Calculated properties

[DFT (r2SCAN)] Na3AlCr2S6 [C2/m]: average partial charge on sodium by Bader partitioning = 0.85 e, average partial charge on aluminum by Bader partitioning = 2.36 e, average partial charge on chromium by Bader partitioning = 1.43 e, average partial charge on sulfur by Bader partitioning = -1.30 e
[r2SCAN+U] monoclinic PuK2CsBr6 [P21/c, No. 14]: average partial charge on cesium by Bader partitioning = 0.85 e, average partial charge on potassium by Bader partitioning = 0.87 e, average partial charge on plutonium by Bader partitioning = 1.96 e, average partial charge on bromine by Bader partitioning = -0.76 e
[DFT (r2SCAN)] SrPd2Au10 [Fmmm]: average partial charge on strontium by Bader partitioning = 1.52 e, average partial charge on palladium by Bader partitioning = -0.02 e, average partial charge on gold by Bader partitioning = -0.15 e
[DFT (r2SCAN)] tetragonal Al2TiZr [P4/mmm, No. 123]: average partial charge on zirconium by Bader partitioning = 0.72 e, average partial charge on titanium by Bader partitioning = 0.81 e, average partial charge on aluminum by Bader partitioning = -0.77 e
[DFT (r2SCAN)] tetragonal Hf5Te4 [I4/m, No. 87]: average partial charge on hafnium by Bader partitioning = 0.99 e, average partial charge on tellurium by Bader partitioning = -1.24 e
[DFT (r2SCAN)] LaNiCuGa2 [P4/nmm]: average partial charge on lanthanum by Bader partitioning = 1.53 e, average partial charge on nickel by Bader partitioning = -0.71 e, average partial charge on copper by Bader partitioning = -0.42 e, average partial charge on gallium by Bader partitioning = -0.20 e
[DFT (r2SCAN)] monoclinic InZn2Au6 [C2/m, No. 12]: average partial charge on gold by Bader partitioning = -0.37 e, average partial charge on zinc by Bader partitioning = 0.67 e, average partial charge on indium by Bader partitioning = 0.88 e
[DFT (r2SCAN)] monoclinic Ag5YbRa2S6 [C2/m, No. 12]: average partial charge on silver by Bader partitioning = 0.34 e, average partial charge on radium by Bader partitioning = 1.52 e, average partial charge on ytterbium by Bader partitioning = 1.82 e, average partial charge on sulfur by Bader partitioning = -1.10 e